Crystal  Space group  Case  experiment  Functional  Remark  Electron effective mass [mₑ]
Mg2Ga2Se2S3  P-3m1  -  -  r²SCAN+rVV10  -  0.20
cubic RhNaRb2F6  Fm-3m  cell parameters taken from K2NaRhF6  -  SCAN  -  1.98
rock-salt BaTe  -  -  -  r²SCAN  -  0.38
perovskite SnBaO3  -  under 10 GPa pressure  SnBaO3 (Pm-3m): electron mass 0.35 m_e (film, 9e+19 carriers per cm³, La-doped, heteroepitaxial on SrTiO3, IR spectroscopy)  GGA-PBEsol  -  0.20
α-Hg3S2Cl2  -  -  -  r²SCAN+rVV10  -  0.37
wurtzite ZnO  -  biaxially strained by -0.75% in the (0001) plane  unstrained ZnO (P63mc): electron mass 0.24 m_e (298 K)  GGA-PBEsol  -  0.14
tetragonal LiBGeO4  I-4  biaxially strained by +1.6% in the (001) plane  -  WC  -  0.58
trigonal AlIn2N3  P3m1  -  -  GGA-PBEsol  doubtful: the gap is so narrow that the bands may be inverted  0.06